Simulation summary

## Ag2Cl8KMn [P-1, no. 2]
HSE06 results
size of the largest magnetic moment inside any manganese atomic sphere: 3.68 Bohr magnetons
size of the largest magnetic moment inside any silver atomic sphere: 0.37 Bohr magnetons
size of the largest magnetic moment inside any chlorine atomic sphere: 0.27 Bohr magnetons

## indium(II) sulfide [R3m, no. 160]
r2SCAN results
maximum polar-mode LO frequency ωLO: 283 cm⁻¹

## BaCuHf2P4 [Cmcm, no. 63]
r2SCAN results
occupied P 3p band centre relative to EF: -2.67 eV

## LiGaGe2Si5As2 [P31m], (0001) surface
r²SCAN+rVV10 results
remark: may be polar
surface energy per unit area: 0.6 J/m²

## C10H13NO4 [P-1, no. 2]
r²SCAN+rVV10 results
mean Bader basin volume V_Bader of C: 7.7 Å³
mean Bader basin volume V_Bader of H: 6.0 Å³
mean Bader basin volume V_Bader of O: 16.0 Å³
mean Bader basin volume V_Bader of N: 12.6 Å³

## O8V3Zn [P2_1/m, no. 11]
r²SCAN+U results
magnetic polarization J: 0.077 T

## AsFeHf [Pnma, no. 62]
r2SCAN results
per-atom electron population of the occupied As(4p) states: 3.8
occupied As 4p band centre relative to EF: -5.18 eV

## Cu3NbSe2S2 [Cmm2]
r²SCAN+SOC results
valence-band spin splitting: 3 meV
linear-in-k valence-band spin-splitting parameter: 0.10 eV Å
spin-splitting energy ΔE (CB): 0.00 meV
spin-splitting parameter α of the conduction band: 0.07 eV Å